Calculated properties

compound  space group  case  method  remark  result
brownmillerite-type AlMnSr₂O₅  -  -  r²SCAN+U  -  rms displacement along one axis at 0 K (Sr) 0.039 Å; rms displacement along one axis at 0 K (Mn) 0.040 Å; rms displacement along one axis at 0 K (Al) 0.043 Å; rms displacement along one axis at 0 K (O) 0.058 Å
SnZn₂Rh₄Zr  P4/mmm  -  DFT-r2SCAN  -  absorption of a small sphere in water (400 to 700 nm) 11 μm²/μm³; absorption of a small sphere in water (700 to 1350 nm) 4.6 μm²/μm³
Cu2ZnSnS4  I-4  temperature: 300, bands: hse06, carriers: electrons, doping: 19  r²SCAN's bands fitted to HSE06's (with spin-orbit coupling)  -  band gap of the bands used, in HSE06 with spin-orbit coupling 1.31 eV
SnGaBaH  P3m1  Ga_Sn, assuming phase equilibrium with the bulk decomposition products  r²SCAN with HSE06 band edges  -  formation energy with Fermi level in mid gap 0.41 eV
AlN (aluminum nitride)  -  nearest-neighbor V_N–Si_Al pair  DFT-HSE06  Si_Al–v_N(+4) may not be converged  metastable transition level above valence band (+4/+3) 0.59 eV; metastable transition level below conduction band (+4/+3) 5.01 eV
V₄NbZr₃Ge₄  I4mm  -  SOGGA  -  formation energy -0.71 eV/atom
Cs₃Ba₄C₃O₉F₅  P6₃mc  -  DFT-r2SCAN  -  shear modulus 20.3 GPa; Young's modulus 52.6 GPa; Poisson ratio 0.29; density 4.64 g/cm³; hydrostatic bulk modulus 42.2 GPa; universal anisotropy index 0.07
CuNi3S8  R-3  -  DFT-r2SCAN  -  states at the Fermi level per eV per atom of its element (Cu 3d) 0.40; states at the Fermi level per eV per atom of its element (Ni 3d) 0.11; states at the Fermi level per eV per atom of its element (S 3p) 0.16
SnSrSe₂  Cm  -  r²SCAN+rVV10  -  density 5.14 g/cm³
C₁₀H₁₂FeN₆O₂PdS₄  P1̄  -  r²SCAN+rVV10  -  electrons per atom (filled shells, O 2p) 4.6; band centre from the valence band top (filled shells, O 2p) -5.92 eV; electrons per atom (filled shells, N 2p) 3.5; band centre from the valence band top (filled shells, N 2p) -5.45 eV; electrons per atom (filled shells, H 1s) 0.6; band centre from the valence band top (filled shells, H 1s) -6.78 eV
Na₆H₄ClF  C2/m  -  PET-MAD-S 1.6 (machine-learned potential)  without LO-TO splitting  highest zone-center phonon 849 cm-1
C₈H₇CdFO₆  P1̄  -  r²SCAN+rVV10  -  energy above hull 173 meV/atom; cohesive energy 4.97 eV/atom; density 2.43 g/cm³
N₂H₈Ge₇O₁₅  C2/c  -  DFT-r2SCAN  -  electron effective mass 0.43 m_e
Ac3Cu2CoO9  P-3m1  -  r²SCAN+U  -  mean Bader charge (Cu) 1.35 e; mean Bader charge (Co) 1.58 e; mean Bader charge (Ac) 2.29 e; mean Bader charge (O) -1.24 e
ZnPd₃Zr₂  P4mm  -  DFT-r2SCAN  -  shear modulus 47.3 GPa; Young's modulus 128 GPa; Poisson ratio 0.36; density 9.16 g/cm³; hydrostatic bulk modulus 149 GPa; universal anisotropy index 2.5
Bi₄AgBa₂Li₃  P4̄m2  -  r²SCAN+rVV10  -  shear modulus 19 GPa; Young's modulus 48 GPa